First-principles data

* In2B2N3P (space group Pmm2): rev-vdW-DF2 cell volume V 116.0 Å³, number of atoms in the cell 8, volume per atom 14.50 Å³
* Nb3Rh2Cu2Al (space group Pmm2): PET-OMAD-S (machine-learned potential) cell volume V 118.7 Å³, number of atoms in the cell 8
* CdSb2O6 (space group P-31m): PBE cell volume V 121.0 Å³, number of atoms in the cell 9
* Ba2Ge5N8 (space group Pmn21): r2SCAN cell volume V 434.1 Å³, number of formula units Z 2
* AgTeCl2F4 (space group I4/mmm): r2SCAN cell volume V 369.9 Å³, number of formula units Z 2
* Au2AgCuIn2 (space group C2): MACE-MPA-0 (machine-learned potential) cell volume V (12 atoms) 230.6 Å³, volume per atom 19.22 Å³
* ZnPbSb2 (space group I-42d): SevenNet-l3i5 (machine-learned potential) cell volume V 548.2 Å³, number of formula units Z 4, volume per atom 34.26 Å³
* SnSi5C6 (space group P3m1): PET-OMat-S (machine-learned potential) cell volume V 136.9 Å³, number of atoms in the cell 12
* Fe2Co3Pt3 (space group P-4m2): EAM (force field) cell volume V (8 atoms) 98.91 Å³, volume per atom 12.36 Å³
* CuSeO3 (space group P21/c): r²SCAN+U cell volume V (40 atoms) 539.2 Å³, volume per atom 13.48 Å³
* Zr8TaW (space group P-1): PET-OMat-S (machine-learned potential) cell volume V 218.8 Å³, number of atoms in the cell 10, volume per atom 21.88 Å³
* hafnium tetrafluoride (space group Pnma): r2SCAN cell volume V (20 atoms) 247.8 Å³, volume per atom 12.39 Å³
* HoWB4 (space group Pbam): r2SCAN cell volume V 251.8 Å³, number of formula units Z 4, volume per atom 10.49 Å³
* PtGaAlO5 (space group Cc): r2SCAN cell volume V 319.4 Å³, number of formula units Z 4
* Y2Ir2Se (space group I4/mmm): r2SCAN cell volume V 431.0 Å³, number of atoms in the cell 20
* MnCuAl (space group P4/nmm): r2SCAN cell volume V (Z = 2) 70.48 Å³, volume per atom 11.75 Å³
* MnFeCo3Ni3 (space group C2/m): r2SCAN (remark: doubtful) cell volume V (16 atoms) 178.8 Å³
* Na2LuScTe4 (space group P2/m): PET-OMat-S (machine-learned potential) cell volume V 242.6 Å³, number of formula units Z 1
* NaTlSe2 (space group R-3m): MACE-MPA-0+D3(BJ) (machine-learned potential) cell volume V (hexagonal axes) 295.7 Å³, number of atoms in the cell 12, volume per atom 24.64 Å³
* ZrZn (space group Pm-3m): r²SCAN+rVV10 cell volume V 36.32 Å³, number of atoms in the cell 2
* BaMgF2 (space group R-3m): PET-MAD-S 1.6 (machine-learned potential) cell volume V (hexagonal axes, Z = 3) 284.7 Å³
* Ca2AsF (space group P-3m1): PET-MAD-S 1.6 (machine-learned potential) cell volume V (4 atoms) 95.26 Å³, volume per atom 23.82 Å³
* Nb5Co4P4 (space group I4/m): r2SCAN cell volume V 344.5 Å³, number of atoms in the cell 26
* KH2PO3Te (space group Cm): PBEsol cell volume V (Z = 2) 260.2 Å³, volume per atom 16.26 Å³
* cadmium antimonide (space group Pbca): PBE cell volume V (Z = 8) 484.1 Å³
* CuAlGeSe4 (space group I-4): r²SCAN+rVV10 cell volume V (14 atoms) 326.2 Å³
* La2C2P4ClF (space group Pm): vdW-DF2 cell volume V 237.6 Å³, number of formula units Z 1
* NaBC (space group P-6m2): r2SCAN cell volume V (3 atoms) 28.41 Å³, volume per atom 9.470 Å³
* Au2In6Pb (space group P-3m1): SevenNet-0 (machine-learned potential) cell volume V 496.6 Å³, number of atoms in the cell 18
* Mo4S5Se2Te (space group P3m1): GFN1-xTB (tight binding) (remark: doubtful: it relaxed to a cell whose proportions differ from the given one's by over 8%) cell volume V (12 atoms) 222.4 Å³
* WTeO6 (space group P4cc): r2SCAN cell volume V 209.0 Å³, number of atoms in the cell 16
* ScZrTi2N5 (space group Cm): PBEsol cell volume V (Z = 2) 205.6 Å³